Computed values

crystal	symmetry	case	theory	remark	result
CuCo<sub>2</sub>(AsO<sub>4</sub>)<sub>2</sub>	P-1	600 K	r²SCAN+U	-	median mean free path of heat carriers 19 nm; median speed of heat-carrying phonons 2.7 km s⁻¹; median lifetime of heat-carrying phonons 5.4 ps
InAl<sub>3</sub>P<sub>2</sub>As<sub>2</sub>	Amm2	-	PBE0	-	calculated band gap 2.46 eV
Rb2YBiS4	P2/m	at 4 GPa	DFT-r2SCAN	without LO-TO splitting	highest Γ-point phonon frequency 285 1/cm
h-yttrium indium oxide	-	point defect F<sub>O</sub>, 6c site (0.31, 0, 0.1), most favorable growth conditions for this defect	r²SCAN with HSE06 band edges	-	formation energy at the VBM for charge state +1 -2.56 eV; formation energy at the VBM for charge state 0 0.97 eV